Crystal & Space group & Functional & Result \\
\hline
Mg$_2$HfZrRh$_2$Ga$_2$ & P$\bar{4}$m2 & PET-OMat-S (machine-learned potential) & unit-cell volume 139.2 Å³; number of formula units Z 1; volume per atom 17.40 Å³ \\
La$_2$Al$_2$TeSe$_5$ & Amm2 & r²SCAN+D4 & volume of the unit cell 482.4 Å³; number of formula units Z 2 \\
ordered Si$_{0.75}$Sn$_{0.25}$ & Fm$\bar{3}$m & SevenNet-l3i5 (machine-learned potential) & volume of the conventional unit cell 292.0 Å³; number of atoms in the cell 16 \\
TlSeS & C2 & r²SCAN+rVV10 & cell volume V (Z = 4) 322.7 Å³ \\
Hg$_3$Sb$_2$P$_4$ & P$\bar{4}$3m & DFT (PBEsol) & unit cell volume (9 atoms) 235.0 Å³ \\
AuIn & I4$_1$/amd & PET-OMAD-S (machine-learned potential) & volume of the unit cell 157.8 Å³; number of atoms in the cell 8 \\
CsCrP$_2$Se$_2$S$_5$ & C2 & r²SCAN+rVV10 & volume of the unit cell 561.9 Å³; number of atoms in the cell 22; volume per atom 25.54 Å³ \\
TlBiTe2 & R-3m & HSEsol & unit-cell volume (hexagonal axes, 12 atoms) 406.7 Å³ \\